Simulation summary

We ran r2SCAN+U on YMn3Al4O12 (Im-3) (at 600 K) and found that its median mean free path of heat-carrying phonons is 21 nm, its median phonon group velocity (heat-carrying modes) is 4.5 km s⁻¹ and its median lifetime of the phonons responsible for heat conduction is 4.8 ps.
We ran r2SCAN+rVV10 on La3Au3Bi4 (I-43d, no. 220) (T/K = 600) and found that its median mean free path of heat-carrying phonons is 29 nm, its median phonon group velocity (heat-carrying modes) is 1.7 km s⁻¹ and its median lifetime of the phonons responsible for heat conduction is 12 ps.
When LaYS3 (Pnma, no. 62) (T/K = 300) is calculated with r2SCAN, the median mean free path of heat-carrying phonons is 21 nm, the median phonon group velocity (heat-carrying modes) is 2.7 km s⁻¹ and the median lifetime of the phonons responsible for heat conduction is 7.4 ps.
We ran r2SCAN on MnV4Se8 (F-43m, no. 216) (T/K = 600) and found that its median mean free path of heat-carrying phonons is 66 nm, its median phonon group velocity (heat-carrying modes) is 2.3 km s⁻¹ and its median lifetime of the phonons responsible for heat conduction is 23 ps.